Calculated properties

Zr4O (Pm-3m) by r2SCAN => unit-cell volume (5 atoms) 94.10 Å³, volume per atom 18.82 Å³
trigonal TiHf2C3 (P-3m1, trigonal) by PBEsol => unit-cell volume (Z = 1) 69.25 Å³
tetragonal Al2Ga3InP6 (P-4m2, tetragonal) by PBEsol => unit-cell volume 252.6 Å³, number of atoms in the cell 12
monoclinic Zn4PF5 (P2, monoclinic) by r²SCAN+rVV10 => unit-cell volume (Z = 8) 1066 Å³, volume per atom 13.33 Å³
monoclinic FeCu7La6Sr2O20 (Pm, monoclinic) by r²SCAN+U => unit-cell volume 451.8 Å³, number of atoms in the cell 36
tetragonal Au2Ag7 (I4/mmm, tetragonal) by r2SCAN => unit-cell volume (18 atoms) 312.2 Å³
tetragonal SnMnRb2S4 (I-42m, tetragonal) by Hartree-Fock => unit-cell volume 499.6 Å³, number of formula units Z 2, volume per atom 31.23 Å³
cubic Hf3N4 (I-43d, cubic) by r2SCAN => unit-cell volume 430.4 Å³, number of formula units Z 4, volume per atom 15.37 Å³
rhombohedral GaZnRhBa (R3m, rhombohedral) by r2SCAN => unit-cell volume (hexagonal axes, 12 atoms) 286.8 Å³
rhombohedral Bi3SnAu3 (R-3, rhombohedral) by r2SCAN => unit-cell volume (hexagonal axes, 42 atoms) 1122 Å³
orthorhombic AlYC (Cmcm, orthorhombic) by PBEsol => unit-cell volume 191.5 Å³, number of atoms in the cell 12
tetragonal GeSe2 (I-42d, tetragonal) by PBEsol => unit-cell volume 320.0 Å³, number of formula units Z 4, volume per atom 26.67 Å³
orthorhombic AlGaNP (Pmm2, orthorhombic) by LDA => unit-cell volume (Z = 1) 59.08 Å³
cubic NiCa2SbO6 (Fm-3m, cubic) by HSE12 => unit-cell volume 450.4 Å³, number of atoms in the cell 40, volume per atom 11.26 Å³
orthorhombic SnCrNaO4 (Imma, orthorhombic) by PBE+U => unit-cell volume (Z = 4) 359.5 Å³
tetragonal Al3As2Sb (I-4m2, tetragonal) by r2SCAN => unit-cell volume (12 atoms) 299.5 Å³, volume per atom 24.96 Å³